[LDA] rhombohedral ScZnAlO4 (space group R3m, no. 160): calculated bandgap = 2.55 eV
[PBEsol] tetragonal IrRhAl2 (space group P4/mmm, no. 123): bulk elastic modulus = 230 GPa